First-principles data

formula & space group & case & functional & remark & result \\
\hline
P-3m1 CaO2H2(0001) on P63/mmc MoTe2(0001), fit 2 & - & - & r²SCAN+rVV10 & - & work of separation per unit area 0.246 J/m2; shortest film–substrate distance 2.61 Å; interfacial dipole shift -0.193 eV \\
rhodium(001) in contact with ceria(111) (fluorite structure) & - & - & r²SCAN+rVV10 & - & equilibrium interface separation d$_{eq}$ 1.67 Å \\
orthorhombic SrCuScS$_3$ & Cmcm & S vacancy, site 8f at 0 0.37 0.56 & hybrid DFT (HSE06) & further charges may be stable & ε(+2/+1) − E$_v$ 1.06 eV; E$_c$ − ε(+2/+1) 0.83 eV; ε(+1/0) − E$_v$ 1.27 eV; E$_c$ − ε(+1/0) 0.62 eV \\
amorphous Ga$_{0.3}$Ge$_{0.3}$W$_{0.2}$Zn$_{0.2}$O$_{1.85}$ & - & - & r²SCAN+rVV10 & a learned potential made the glass; this method failed its lab check; its conductivities tend to be low & κ$_{AF}$(600 K) 0.651 W/mK \\
tetragonal Sc$_3$ZnIn$_2$ & P4/mmm & - & DFT (r2SCAN) & - & nearest-neighbour bond length d(Sc–Zn) 2.88 Å; nearest-neighbour bond length d(Sc–In) 3.07 Å \\
Tl2MgUSe4 & P2/m & - & r²SCAN+rVV10 & - & maximum sphere-projected spin moment 2.01 Bohr magnetons \\
tetragonal Al$_2$WTe$_4$ & P422 & - & r²SCAN+rVV10 & - & atomic volume 29.8 Å³ per atom \\
tetragonal AgCuCdSiTe$_4$ & I-4 & Li dopant on a Cd site, in the growth that favours it most & r²SCAN+rVV10 with HSE06 band edges & - & defect formation energy with E$_F$ halfway between the VBM and CBM -0.06 eV \\
tetragonal V$_3$Ir$_2$Pt & P4/mmm & - & DFT (r2SCAN) & - & reflectance at a wavelength of 450 nm 63 %; reflectance at a wavelength of 550 nm 61 %; reflectance at a wavelength of 633 nm 62 %; reflectance at a wavelength of 650 nm 61 % \\
monoclinic Cs$_2$Np$_2$ZrSe$_6$ & C2/m & - & r²SCAN+rVV10 shifted to the HSE06 gap & - & long-wavelength refractive index 2.62; high-frequency dielectric constant ε$_∞$ 6.85; long-wavelength birefringence 0.593; optical birefringence at 589 nm 0.604; direct optical absorption onset E$_{onset}$ at 1 μm⁻¹ 1.50 eV \\
tetragonal YCu$_2$GeP & I4mm & - & DFT (PBEsol) & - & ρ$_0$ × λ (∥ c) 6.590 10⁻¹⁶ Ω m² \\
cubic lithium caesium sulphate & F-43m & - & DFT (r2SCAN) & - & m$_e$* 0.60 mₑ \\
orthorhombic Y$_4$Ni$_3$Al & Pmm2 & - & DFT (r2SCAN) & - & reflectance at a wavelength of 450 nm 54 %; reflectance at a wavelength of 550 nm 56 %; reflectance at a wavelength of 633 nm 59 %; reflectance at a wavelength of 650 nm 60 % \\
orthorhombic Ho(TeO$_3$)Cl & Pnma & - & DFT (r2SCAN) & - & stiffness coefficient c$_{44}$ 22.0 GPa; stiffness coefficient c$_{55}$ 35.5 GPa; stiffness coefficient c$_{66}$ 5.1 GPa \\
cubic HfTaFe$_4$(1 0 0) surface & F-43m & terminated by half a layer of Hf, with 2 Fe beneath & DFT (r2SCAN) & - & electron work function 3.87 eV \\
δ-dierbium trisulfide & P2$_1$/m & - & BEEF-vdW & - & cell parameter a 10.136 Å; cell parameter along the b axis 3.998 Å; lattice constant c 17.634 Å; interaxial angle β 98.62 ° \\
C8H10Ag2N6O4S & C2/c & - & DFT (r2SCAN) & - & r2SCAN gap without SOC 2.38 eV \\
rhombohedral TaHPo$_2$ & R3m & - & r²SCAN+rVV10 & - & nearest-neighbour bond length d(Ta–H) 2.12 Å; nearest-neighbour bond length d(H–Po) 2.91 Å; nearest-neighbour bond length d(Ta–Po) 2.91 Å \\
cubic BaScO$_3$ & Pm-3m & - & DFT (r2SCAN) & - & bulk modulus 127 GPa \\
trigonal SrFe$_2$Se$_6$ & P-31m & - & DFT (PBEsol) & doubtful: the cell's symmetry or starting geometry may have kept it from a lower structure & cell parameter a 6.495 Å; lattice constant c 5.551 Å; density 5.513 g/cm^3; mean nearest-neighbour distance 2.437 Å; minimum distance from Fe to its nearest neighbors 2.349 Å; first-shell Fe bond distance (max.) 2.349 Å \\
zinc gallium oxide spinel & - & N dopant on an O site, in the growth that favours it most & r²SCAN with HSE06 band edges & - & defect formation energy of the +3 charge state for E$_F$ at the valence band edge -0.08 eV; defect formation energy of the +2 charge state for E$_F$ at the valence band edge 0.52 eV; defect formation energy of the 0 charge state for E$_F$ at the valence band edge 2.77 eV; defect formation energy of the -1 charge state for E$_F$ at the valence band edge 4.85 eV \\
rhombohedral FrTl(SeO$_4$)$_2$ & R-3 & - & DFT (r2SCAN) & - & V$_{zz}$ at the Fr nucleus 14.9 ×10²¹ V/m²; Fr quadrupolar asymmetry parameter η$_Q$ 0.00; V$_{zz}$ at the Tl nucleus -3.52 ×10²¹ V/m²; Tl quadrupolar asymmetry parameter η$_Q$ 0.00; V$_{zz}$ at the Se nucleus -5.53 ×10²¹ V/m²; Se quadrupolar asymmetry parameter η$_Q$ 0.00 \\
tetragonal ZrTe$_4$ & P4/mcc & - & Boltzmann equation in the hybrid HSE06 & - & mean fractional phonon linewidth ⟨Γ/ω⟩ at T = 300 K from HSE06 1.3 % \\
orthorhombic TiNbRh$_4$Al$_2$ & Pmm2 & on the lattice of TiNbCo4Al2 & LAK & doubtful: the average over energy may be far from the value at the Fermi level itself, and can even change the other way & electronic DOS in a window of about ±0.2 eV centered on the Fermi energy 0.563 states/eV per atom \\